Computed values

PBEsol+DMFT predicts that La2NiLiSi4 in Amm2 has a Sommerfeld constant of 5.616 mJ/(mol K²).

PBEsol+DMFT gives TaCo2Ga in I4/mmm a Sommerfeld constant of 21.064 mJ/(mol K²).